Simulation summary

1. BaHfSeS2 (Pnma): r²SCAN conventional cell volume 513.6 Å³, number of atoms in the cell 20
2. Cd3STe2 (P-3m1): PBE conventional cell volume (Z = 1) 156.4 Å³